Br4 O4 Sc1 V3 in #42
functional: rVV10
unit cell volume (Z = 4): 899.5 Å³
volume per atom: 18.74 Å³

F6 Ga1 K1 Na1 Tl1 in #131
functional: DFT-r2SCAN
unit cell volume: 287.0 Å³
number of atoms in the cell: 20